Simulation summary

crystal	space group	functional	result
Ca4Ag3Au	#123	DFT-r2SCAN	resistivity times mean free path along worst axis 10.5 ×10⁻¹⁶ Ω m²
SrScRh6B4	#47	DFT-r2SCAN	resistivity times mean free path along worst axis 29.0 ×10⁻¹⁶ Ω m²; spin polarisation of current 7 %
Ca2Pd3Ge	R-3m	DFT-r2SCAN	resistivity times mean free path along worst axis 27.6 ×10⁻¹⁶ Ω m²
CaY3Ru	C2/m	DFT-r2SCAN	resistivity times mean free path along worst axis 59.9 ×10⁻¹⁶ Ω m²; spin polarisation of current -1 %